Computed values

lanthanum oxycarbonate (La2O2(CO3)) (Ama2, No. 40) by r2SCAN → upper limit of the energy barrier to polarisation reversal 406 meV/atom, upper bound on the theoretical polarization switching field 197 MV/cm, energy of the nonpolar reference structure relative to the polar phase 406 meV/atom
LaBi5O9 (Cm, No. 8) by r2SCAN → upper limit of the energy barrier to polarisation reversal 107 meV/atom, upper bound on the polar well depth 7.2 meV/atom, upper bound on the theoretical polarization switching field 76.0 MV/cm, energy of the nonpolar reference structure relative to the polar phase 18.0 meV/atom
Ca2MgAsP (Cmc21) by r2SCAN → upper limit of the energy barrier to polarisation reversal 91.1 meV/atom, upper bound on the polar well depth 91.1 meV/atom, upper bound on the theoretical polarization switching field 97.2 MV/cm, energy of the nonpolar reference structure relative to the polar phase 91.1 meV/atom
wurtz-stannite Cu2MgSiS4 by r2SCAN → upper limit of the energy barrier to polarisation reversal 238 meV/atom, upper bound on the polar well depth 238 meV/atom, upper bound on the theoretical polarization switching field 56.9 MV/cm, energy of the nonpolar reference structure relative to the polar phase 238 meV/atom
tetragonal lead tellurite by r2SCAN → upper limit of the energy barrier to polarisation reversal 234 meV/atom, upper bound on the polar well depth 111 meV/atom, upper bound on the theoretical polarization switching field 51.0 MV/cm, energy of the nonpolar reference structure relative to the polar phase 234 meV/atom